Simulation summary

tetragonal Cu₂CdSnO₄ (P4mm) by rVV10 (remark: doubtful) -> magnetic moment 0.29 μB per formula unit
LiPt (R-3m) by DFT (r2SCAN) -> net magnetic moment 0.00 μB/formula unit
rhombohedral CuFeHf₂O₆ (R3) by r2SCAN+rVV10 -> net magnetic moment 5.0 μB/formula unit
orthorhombic Mn₅Rh (Amm2) by DFT (r2SCAN) -> magnetic moment per formula unit 0.00 μB
Heusler Ru₂TiAl by DFT (r2SCAN) -> magnetic moment per formula unit 0.00 μB
monoclinic Ca₄Cu₃Si₃ (P2₁/m) by DFT (r2SCAN) -> total spin moment 0.00 μB/formula unit
tetragonal CoIrPd (I4mm) by DFT (r2SCAN) -> net magnetisation per formula unit 3.31 μ_B
tetragonal TiMn₂Rh (P4/mmm) by DFT (r2SCAN) -> total magnetic moment 0.00 μB/formula unit
SrMnS3 (P63mc) by DFT (r2SCAN) (remark: another spin order may be lower) -> net moment 2.99 μB/formula unit
tetragonal Sr₂NiSbO₆ (I4/m) by r2SCAN+U -> magnetic moment 1.0 μB/formula unit
tetragonal BaVNiSb₂ (I4̄m2) by DFT-PBEsol (remark: another spin order may be lower) -> net magnetic moment 1.12 μB/formula unit
LiMg2AlTe4 (I-4) by DFT (r2SCAN) -> total spin moment 0.00 μB per formula unit
orthorhombic hafnium monoboride (Cmcm) by DFT-PBE -> net magnetisation per formula unit 0.00 μ_B
monoclinic RbPbCuCl₅ (C2/c) by r2SCAN+U+rVV10 -> magnetic moment 0.00 μB per formula unit
tetragonal Pd₂PtS₃ (P4₂/mmc) by DFT (r2SCAN) -> total magnetic moment 0.00 μB/formula unit
Ag2PtMoTe6 (P-3) by r2SCAN+rVV10 -> net magnetic moment 0.00 μB per formula unit
rhombohedral BaZrP₂ (R3̄m) by DFT-PBEsol -> total moment μ_tot 0.00 μB per formula unit
tetragonal Ag₆GeO₄(SO₄) (I4₁/amd) by DFT (r2SCAN) -> magnetic moment 0.00 μB per formula unit
cubic Ta₃Nb (Fm3̄m) by DFT (r2SCAN) -> magnetic moment 0.00 μB/formula unit
monoclinic KCu₃Se₂ (C2/m) by DFT (r2SCAN) -> total magnetic moment per formula unit 0.00 μB
triclinic RhCoNi₂Ag₂ (P1) by DFT (r2SCAN) (remark: doubtful: it relaxed to a cell whose proportions differ from the given one's by over 8%; another spin order may be lower) -> total spin moment 4.29 μB per formula unit
Pd2Pt4Au3 (C2/m) by DFT (r2SCAN) -> net magnetic moment 0.00 μB/formula unit
quaternary Heusler MnCoNiSn by hybrid DFT (HSE06) -> total magnetic moment 6.06 μB/formula unit
La2GeBr2 (R-3m) by rev-vdW-DF2 -> total spin moment 0.00 μB/formula unit
Lu2Fe3Si5 (P4/mnc) by DFT (r2SCAN) -> total moment μ_tot 0.00 μB per formula unit
monoclinic Si₃B₄O₁₂ (C2) by r2SCAN+rVV10 -> magnetic moment 0.00 μB/formula unit
tetragonal ScNb₂Si₂ (P4/mbm) by DFT (r2SCAN) -> magnetic moment 0.00 μB/formula unit
tetragonal NaAlPo₂ (I4/mcm) by r2SCAN+rVV10 -> magnetic moment 0.00 μB/formula unit
monoclinic ZrVS₄ (P2/m) by DFT (LDA) (remark: another spin order may be lower) -> net magnetisation per formula unit 0.94 μ_B
LaY31Ag32 (Im-3m) by DFT (r2SCAN) -> net moment 0.00 μB/formula unit
tetragonal CaCo₂Ge₂ (I4/mmm) by DFT (r2SCAN) -> net moment per formula unit 0.00 μB
rhombohedral Ag₂CrBr₆ (R3̄) by rev-vdW-DF2 (remark: doubtful: the smearing may have much effect on the result; another spin order may be lower) -> total spin moment 2.10 μB/formula unit